{"formula": "TlMnSe2", "sg": "I-4m2, No. 119", "xc": "r²SCAN", "unit cell volume (Z = 2) [Å³]": 210.6}
{"formula": "Na2NiCoO4", "sg": "P2/m, No. 10", "xc": "r²SCAN", "unit cell volume [Å³]": 76.16, "number of atoms in the cell": 8, "volume per atom [Å³]": 9.520}
{"formula": "ZnAt2", "sg": "P-3m1", "xc": "r²SCAN", "unit cell volume (Z = 1) [Å³]": 110.0}
{"formula": "CaPdF4", "sg": "I4/mcm, No. 140", "xc": "r²SCAN", "unit cell volume (24 atoms) [Å³]": 321.8}
{"formula": "PbCu2O4", "sg": "P42/mmc, No. 131", "xc": "r²SCAN", "unit cell volume (14 atoms) [Å³]": 212.4}
{"formula": "Cd2SSe", "sg": "P3m1, No. 156", "xc": "optB86b-vdW", "unit cell volume [Å³]": 108.7, "number of formula units Z": 1}
{"formula": "Lu3ScSb2", "sg": "P-4m2", "xc": "GGA-PBEsol", "unit cell volume [Å³]": 146.8, "number of atoms in the cell": 6}
{"formula": "SrTiSn2O6", "sg": "P4mm, No. 99", "xc": "GGA-PBEsol", "unit cell volume [Å³]": 128.5, "number of atoms in the cell": 10}
{"formula": "B4AsBi3", "sg": "I-42m, No. 121", "xc": "GGA-PBEsol", "unit cell volume (16 atoms) [Å³]": 293.6, "volume per atom [Å³]": 18.35}
{"formula": "K3O4Br", "sg": "I4/mmm", "xc": "AM05", "unit cell volume (Z = 2) [Å³]": 371.2}
{"formula": "TaMn2 Laves phase", "xc": "GGA-PBEsol", "unit cell volume [Å³]": 152.1, "number of atoms in the cell": 12, "volume per atom [Å³]": 12.67}
{"formula": "BeHgSi2P4", "sg": "I-4, No. 82", "xc": "r²SCAN", "unit cell volume (Z = 2) [Å³]": 301.4}
{"formula": "RbBiMgTe3", "sg": "P21/m, No. 11", "xc": "r2SCAN+rVV10", "unit cell volume [Å³]": 455.2, "number of formula units Z": 2}
{"formula": "Ta2CrN3", "sg": "Immm, No. 71", "xc": "GGA-PBE", "unit cell volume [Å³]": 123.1, "number of atoms in the cell": 12}
{"formula": "SrSc4Pt5", "sg": "R-3m, No. 166", "xc": "r2SCAN+rVV10", "unit cell volume (hexagonal axes) [Å³]": 591.9, "number of atoms in the cell": 30, "volume per atom [Å³]": 19.73}
{"formula": "In4WO5", "sg": "C2/m", "xc": "r²SCAN", "unit cell volume [Å³]": 768.0, "number of formula units Z": 4}
{"formula": "Zr2AlSb3", "sg": "P-4m2, No. 115", "xc": "r²SCAN", "unit cell volume [Å³]": 136.3, "number of formula units Z": 1}
{"formula": "AgAu3In", "sg": "C2/c, No. 15", "xc": "HSE", "unit cell volume (Z = 4) [Å³]": 365.6}
{"formula": "Cu2Te2S", "sg": "C2/m, No. 12", "xc": "GGA-PBEsol", "unit cell volume (20 atoms) [Å³]": 437.5}
{"formula": "Al3Si4Sb3", "sg": "P21, No. 4", "xc": "r2SCAN+rVV10", "unit cell volume (80 atoms) [Å³]": 2076}
{"formula": "Y36Mo5TeO72", "sg": "P-1, No. 2", "xc": "r²SCAN", "unit cell volume (Z = 1) [Å³]": 1538}
{"formula": "In3AlAs3Sb", "sg": "Pmm2, No. 25", "xc": "BEEF-vdW", "unit cell volume [Å³]": 240.0, "number of formula units Z": 1}
{"formula": "Hf3C2", "sg": "P63/mmc, No. 194", "xc": "PET-MAD-S 1.6 (machine-learned potential)", "unit cell volume [Å³]": 152.7, "number of atoms in the cell": 10}
{"formula": "CaLaNi8C2", "sg": "P6/mmm", "xc": "r²SCAN", "unit cell volume (Z = 1) [Å³]": 147.4, "volume per atom [Å³]": 12.28}